DFT results

r²SCAN+rVV10 predicts that BaCeSe4 [C2/m] has a PDOS(E$_F$) of barium 5d orbitals per eV per atom of Ba of 0.021, a PDOS(E$_F$) of cerium 5d orbitals per eV per atom of Ce of 0.045, a PDOS(E$_F$) of cerium 4f orbitals per eV per atom of Ce of 2.55 and a PDOS(E$_F$) of selenium 4p orbitals per eV per atom of Se of 0.13.
DFT-r2SCAN gives SrPd4Ge [C2/m] an absorptive part of the interband relative permittivity at 0.5 eV of 59, an absorptive part of the interband relative permittivity at 0.75 eV of 41, an absorptive part of the interband relative permittivity at 1 eV of 37, an absorptive part of the interband relative permittivity at 1.25 eV of 28, an absorptive part of the interband relative permittivity at 1.5 eV of 20 and an absorptive part of the interband relative permittivity at 2 eV of 14.
DFT-r2SCAN predicts that Y$_{11}$Nb$_3$O$_{24}$ [P1, triclinic] has an energy above the convex hull of 0.0 meV atom⁻¹, a cohesive energy per atom of 7.18 eV/atom and a D$_{calc}$ of 5.36 g/cm^3.
DFT-r2SCAN predicts that SrMgAg$_2$Zn$_2$ [P$\bar{3}$m1, trigonal] has an EFG V$_{zz}$ (Sr) of -3.25 ×10²¹ V/m², an electric field gradient asymmetry η at the strontium nucleus of 0.00, an absolute value of the nuclear quadrupole coupling constant of strontium of 24.0 MHz, a highest Sr NQR frequency of 3.99 MHz, an EFG V$_{zz}$ (Mg) of 0.75 ×10²¹ V/m² and an electric field gradient asymmetry η at the magnesium nucleus of 0.00.